Formula, Symmetry, Method, Result
Sc4C3, "I-43d, No. 220", DFT-PBEsol, conventional cell volume (28 atoms) 362.7 Å³; volume per atom 12.95 Å³
LiSc4O5, "I4/m, No. 87", DFT (r2SCAN), volume of the unit cell (20 atoms) 209.8 Å³; volume per atom 10.49 Å³
Mg3Zn2Se5, C2/m, DFT-PBEsol, volume of the conventional unit cell 390.1 Å³; number of atoms in the cell 20
Pt2GeSi, "Pmc21, No. 26", DFT-PBEsol, unit cell volume (8 atoms) 124.4 Å³
RaAuSF, P4/nmm, DFT (r2SCAN), conventional cell volume (Z = 2) 177.6 Å³; volume per atom 22.20 Å³
KB2H7, P212121, DFT (r2SCAN), unit cell volume (40 atoms) 425.2 Å³
A15 Nb3Sn, Pm-3n, DFT-PBEsol, unit cell volume (8 atoms) 145.2 Å³; volume per atom 18.16 Å³
CrCoIr2, "Pmm2, No. 25", DFT (r2SCAN), volume of the conventional unit cell (4 atoms) 52.00 Å³